According to r²SCAN, Y5Mg4Cu (space group #123) has a states at the Fermi level of 0.75 per eV per atom.

According to r²SCAN, Sr3Rh3P (space group #12) has a states at the Fermi level of 0.47 per eV per atom.

At the r²SCAN level, MgAu3Al2 (space group #123) shows a states at the Fermi level of 0.27 per eV per atom.

At the r²SCAN+rVV10 level, Sr6Sb3O2 (space group #139) shows a states at the Fermi level of 0.50 per eV per atom.

According to r²SCAN, Er3Cu4Sn4 (space group #71) has a states at the Fermi level of 0.19 per eV per atom.

According to r²SCAN, LaPt2Ge (space group Pnma) has a states at the Fermi level of 0.26 per eV per atom.

According to r²SCAN, Ag8GaAl2 (space group C2/m) has a states at the Fermi level of 0.27 per eV per atom.

According to r²SCAN, Ca2LaNi2 (space group C2/c) has a states at the Fermi level of 0.70 per eV per atom.

At the r²SCAN level, Ni2NbIn (space group #225) shows a states at the Fermi level of 0.54 per eV per atom.

At the r²SCAN level, Ca2ZnIn3 (space group #8) shows a states at the Fermi level of 0.34 per eV per atom.

At the r²SCAN level, SrPdAg2In (space group #44) shows a states at the Fermi level of 0.44 per eV per atom.

According to r²SCAN, Nb2CoRh5 (space group #38) has a states at the Fermi level of 0.55 per eV per atom.